Simulation summary

SrCa<sub>2</sub>SnSe<sub>4</sub> (P2/m), T = 300 K / r2SCAN+rVV10 / lattice thermal conductivity along the a axis within a single 100 nm grain 1.4 W m⁻¹ K⁻¹ / b-axis lattice thermal conductivity of a single 100 nm grain 1.5 W m⁻¹ K⁻¹ / κ<sub>L</sub> ∥ c (within one 100 nm grain) 1.4 W m⁻¹ K⁻¹
LaBS<sub>3</sub> (Pna2<sub>1</sub>), T = 600 K / r²SCAN / lattice thermal conductivity along the a axis within a single 100 nm grain 0.56 W m⁻¹ K⁻¹ / b-axis lattice thermal conductivity of a single 100 nm grain 0.78 W m⁻¹ K⁻¹ / κ<sub>L</sub> ∥ c (within one 100 nm grain) 0.98 W m⁻¹ K⁻¹
Mn<sub>2</sub>CrSe<sub>6</sub> (C2/m), T = 300 K / r2SCAN+rVV10 (remark: metallic, and in good metals electrons carry most of the heat; the lattice part leaves out scattering by electrons, so may be too high) / lattice thermal conductivity along the a axis within a single 100 nm grain 4.7 W m⁻¹ K⁻¹ / b-axis lattice thermal conductivity of a single 100 nm grain 11 W m⁻¹ K⁻¹ / κ<sub>L</sub> ∥ c (within one 100 nm grain) 4.0 W m⁻¹ K⁻¹
In3PS3 (Pmn21), at 600 K / r2SCAN+rVV10 / lattice thermal conductivity along the a axis within a single 100 nm grain 1.9 W m⁻¹ K⁻¹ / b-axis lattice thermal conductivity of a single 100 nm grain 0.64 W m⁻¹ K⁻¹ / κ<sub>L</sub> ∥ c (within one 100 nm grain) 0.83 W m⁻¹ K⁻¹
olivine-type NaLuSiO<sub>4</sub>, T = 300 K / r²SCAN / lattice thermal conductivity along the a axis within a single 100 nm grain 3.0 W m⁻¹ K⁻¹ / b-axis lattice thermal conductivity of a single 100 nm grain 4.8 W m⁻¹ K⁻¹ / κ<sub>L</sub> ∥ c (within one 100 nm grain) 3.6 W m⁻¹ K⁻¹
BaCaSn (Pnma), T = 300 K / r²SCAN / lattice thermal conductivity along the a axis within a single 100 nm grain 1.1 W m⁻¹ K⁻¹ / b-axis lattice thermal conductivity of a single 100 nm grain 1.3 W m⁻¹ K⁻¹ / κ<sub>L</sub> ∥ c (within one 100 nm grain) 1.1 W m⁻¹ K⁻¹
KCaBe2(BO3)2F (P-31c), at 300 K / r²SCAN / lattice thermal conductivity along the a axis within a single 100 nm grain 4.3 W m⁻¹ K⁻¹ / b-axis lattice thermal conductivity of a single 100 nm grain 4.3 W m⁻¹ K⁻¹ / κ<sub>L</sub> ∥ c (within one 100 nm grain) 2.6 W m⁻¹ K⁻¹
W(PO<sub>4</sub>)F (C2/c), T = 300 K / r2SCAN+U / lattice thermal conductivity along the a axis within a single 100 nm grain 3.1 W m⁻¹ K⁻¹ / b-axis lattice thermal conductivity of a single 100 nm grain 2.3 W m⁻¹ K⁻¹ / κ<sub>L</sub> ∥ c (within one 100 nm grain) 3.2 W m⁻¹ K⁻¹
Sr<sub>6</sub>YSc(BO<sub>3</sub>)<sub>6</sub> (R-3), T = 300 K / r²SCAN / lattice thermal conductivity along the a axis within a single 100 nm grain 1.4 W m⁻¹ K⁻¹ / b-axis lattice thermal conductivity of a single 100 nm grain 1.4 W m⁻¹ K⁻¹ / κ<sub>L</sub> ∥ c (within one 100 nm grain) 1.5 W m⁻¹ K⁻¹
omeiite (OsAs<sub>2</sub>) (Pnnm), T = 300 K / r²SCAN / lattice thermal conductivity along the a axis within a single 100 nm grain 14 W m⁻¹ K⁻¹ / b-axis lattice thermal conductivity of a single 100 nm grain 16 W m⁻¹ K⁻¹ / κ<sub>L</sub> ∥ c (within one 100 nm grain) 18 W m⁻¹ K⁻¹
MgFeCrO<sub>4</sub> (Imma), T = 300 K / r2SCAN+U / lattice thermal conductivity along the a axis within a single 100 nm grain 13 W m⁻¹ K⁻¹ / b-axis lattice thermal conductivity of a single 100 nm grain 14 W m⁻¹ K⁻¹ / κ<sub>L</sub> ∥ c (within one 100 nm grain) 12 W m⁻¹ K⁻¹
wurtzite BP (P6<sub>3</sub>mc), T = 300 K / r²SCAN / lattice thermal conductivity along the a axis within a single 100 nm grain 98 W m⁻¹ K⁻¹ / b-axis lattice thermal conductivity of a single 100 nm grain 98 W m⁻¹ K⁻¹ / κ<sub>L</sub> ∥ c (within one 100 nm grain) 82 W m⁻¹ K⁻¹
CrB-type WB, T = 600 K / r²SCAN (remark: metallic, and in good metals electrons carry most of the heat; by r2SCAN, their part is 56 W/(m K) at 300 K; the lattice part leaves out scattering by electrons, so may be too high) / lattice thermal conductivity along the a axis within a single 100 nm grain 8.5 W m⁻¹ K⁻¹ / b-axis lattice thermal conductivity of a single 100 nm grain 9.3 W m⁻¹ K⁻¹ / κ<sub>L</sub> ∥ c (within one 100 nm grain) 11 W m⁻¹ K⁻¹
AgMgInSe<sub>3</sub> (Cm), T = 300 K / r2SCAN+rVV10 / lattice thermal conductivity along the a axis within a single 100 nm grain 0.65 W m⁻¹ K⁻¹ / b-axis lattice thermal conductivity of a single 100 nm grain 1.2 W m⁻¹ K⁻¹ / κ<sub>L</sub> ∥ c (within one 100 nm grain) 0.60 W m⁻¹ K⁻¹
CsZn4As3 (P4/mmm), at a temperature of 300 K / r²SCAN / lattice thermal conductivity along the a axis within a single 100 nm grain 1.7 W m⁻¹ K⁻¹ / b-axis lattice thermal conductivity of a single 100 nm grain 1.7 W m⁻¹ K⁻¹ / κ<sub>L</sub> ∥ c (within one 100 nm grain) 0.49 W m⁻¹ K⁻¹
BaMnB<sub>2</sub>O<sub>5</sub> (P2<sub>1</sub>/c), T = 600 K / r2SCAN+U / lattice thermal conductivity along the a axis within a single 100 nm grain 1.3 W m⁻¹ K⁻¹ / b-axis lattice thermal conductivity of a single 100 nm grain 1.3 W m⁻¹ K⁻¹ / κ<sub>L</sub> ∥ c (within one 100 nm grain) 1.2 W m⁻¹ K⁻¹
Sr2TiO(PO4)2 (Cc), at 300 K / r²SCAN / lattice thermal conductivity along the a axis within a single 100 nm grain 2.2 W m⁻¹ K⁻¹ / b-axis lattice thermal conductivity of a single 100 nm grain 1.4 W m⁻¹ K⁻¹ / κ<sub>L</sub> ∥ c (within one 100 nm grain) 2.1 W m⁻¹ K⁻¹
Zn3BeS4 (R3m), at 600 K / r²SCAN / lattice thermal conductivity along the a axis within a single 100 nm grain 5.4 W m⁻¹ K⁻¹ / b-axis lattice thermal conductivity of a single 100 nm grain 5.4 W m⁻¹ K⁻¹ / κ<sub>L</sub> ∥ c (within one 100 nm grain) 3.5 W m⁻¹ K⁻¹
Sr2CaPtO6 (P21/c), at 600 K / r²SCAN / lattice thermal conductivity along the a axis within a single 100 nm grain 1.2 W m⁻¹ K⁻¹ / b-axis lattice thermal conductivity of a single 100 nm grain 1.2 W m⁻¹ K⁻¹ / κ<sub>L</sub> ∥ c (within one 100 nm grain) 1.3 W m⁻¹ K⁻¹
rutile CoF<sub>2</sub>, T = 600 K / r2SCAN+U / lattice thermal conductivity along the a axis within a single 100 nm grain 3.5 W m⁻¹ K⁻¹ / b-axis lattice thermal conductivity of a single 100 nm grain 3.5 W m⁻¹ K⁻¹ / κ<sub>L</sub> ∥ c (within one 100 nm grain) 5.6 W m⁻¹ K⁻¹
beta-MnB<sub>4</sub>O<sub>7</sub>, T = 300 K / r2SCAN+U / lattice thermal conductivity along the a axis within a single 100 nm grain 11 W m⁻¹ K⁻¹ / b-axis lattice thermal conductivity of a single 100 nm grain 11 W m⁻¹ K⁻¹ / κ<sub>L</sub> ∥ c (within one 100 nm grain) 13 W m⁻¹ K⁻¹
NiGe<sub>3</sub>P<sub>4</sub> (I-42m), T = 300 K / r²SCAN / lattice thermal conductivity along the a axis within a single 100 nm grain 17 W m⁻¹ K⁻¹ / b-axis lattice thermal conductivity of a single 100 nm grain 17 W m⁻¹ K⁻¹ / κ<sub>L</sub> ∥ c (within one 100 nm grain) 14 W m⁻¹ K⁻¹
Ba2Ca2BiAsO (I4mm), at 600 K / r2SCAN+rVV10 / lattice thermal conductivity along the a axis within a single 100 nm grain 1.3 W m⁻¹ K⁻¹ / b-axis lattice thermal conductivity of a single 100 nm grain 1.3 W m⁻¹ K⁻¹ / κ<sub>L</sub> ∥ c (within one 100 nm grain) 0.46 W m⁻¹ K⁻¹
Ba<sub>2</sub>CuO<sub>2</sub>Br (R-3m), T = 300 K / r2SCAN+rVV10 / lattice thermal conductivity along the a axis within a single 100 nm grain 3.7 W m⁻¹ K⁻¹ / b-axis lattice thermal conductivity of a single 100 nm grain 3.7 W m⁻¹ K⁻¹ / κ<sub>L</sub> ∥ c (within one 100 nm grain) 2.9 W m⁻¹ K⁻¹
Ca<sub>4</sub>SnS<sub>5</sub> (I4), T = 600 K / r²SCAN / lattice thermal conductivity along the a axis within a single 100 nm grain 1.8 W m⁻¹ K⁻¹ / b-axis lattice thermal conductivity of a single 100 nm grain 1.8 W m⁻¹ K⁻¹ / κ<sub>L</sub> ∥ c (within one 100 nm grain) 2.2 W m⁻¹ K⁻¹
Dy<sub>2</sub>NiMnO<sub>6</sub> (P2<sub>1</sub>/c), T = 600 K / r2SCAN+U / lattice thermal conductivity along the a axis within a single 100 nm grain 2.6 W m⁻¹ K⁻¹ / b-axis lattice thermal conductivity of a single 100 nm grain 2.7 W m⁻¹ K⁻¹ / κ<sub>L</sub> ∥ c (within one 100 nm grain) 2.7 W m⁻¹ K⁻¹
Gd2O2Te (I4/mmm), at 600 K / r²SCAN / lattice thermal conductivity along the a axis within a single 100 nm grain 3.0 W m⁻¹ K⁻¹ / b-axis lattice thermal conductivity of a single 100 nm grain 3.0 W m⁻¹ K⁻¹ / κ<sub>L</sub> ∥ c (within one 100 nm grain) 0.74 W m⁻¹ K⁻¹
Ca<sub>3</sub>Ta<sub>2</sub>O<sub>8</sub> (C2/c), T = 300 K / r²SCAN / lattice thermal conductivity along the a axis within a single 100 nm grain 1.9 W m⁻¹ K⁻¹ / b-axis lattice thermal conductivity of a single 100 nm grain 1.5 W m⁻¹ K⁻¹ / κ<sub>L</sub> ∥ c (within one 100 nm grain) 1.8 W m⁻¹ K⁻¹
chalcopyrite AgGaSe<sub>2</sub> (I-42d), T = 300 K / r2SCAN+rVV10 / lattice thermal conductivity along the a axis within a single 100 nm grain 0.63 W m⁻¹ K⁻¹ / b-axis lattice thermal conductivity of a single 100 nm grain 0.63 W m⁻¹ K⁻¹ / κ<sub>L</sub> ∥ c (within one 100 nm grain) 0.59 W m⁻¹ K⁻¹
In<sub>2</sub>Ti<sub>2</sub>O<sub>7</sub> (C2/m), T = 600 K / r²SCAN / lattice thermal conductivity along the a axis within a single 100 nm grain 2.9 W m⁻¹ K⁻¹ / b-axis lattice thermal conductivity of a single 100 nm grain 2.3 W m⁻¹ K⁻¹ / κ<sub>L</sub> ∥ c (within one 100 nm grain) 2.5 W m⁻¹ K⁻¹
FeSbSe (P21/c), at 300 K / r²SCAN / lattice thermal conductivity along the a axis within a single 100 nm grain 7.9 W m⁻¹ K⁻¹ / b-axis lattice thermal conductivity of a single 100 nm grain 8.1 W m⁻¹ K⁻¹ / κ<sub>L</sub> ∥ c (within one 100 nm grain) 8.1 W m⁻¹ K⁻¹
SrCaZnBi<sub>2</sub> (Cmc2<sub>1</sub>), T = 300 K / r2SCAN+rVV10 / lattice thermal conductivity along the a axis within a single 100 nm grain 1.3 W m⁻¹ K⁻¹ / b-axis lattice thermal conductivity of a single 100 nm grain 0.90 W m⁻¹ K⁻¹ / κ<sub>L</sub> ∥ c (within one 100 nm grain) 0.81 W m⁻¹ K⁻¹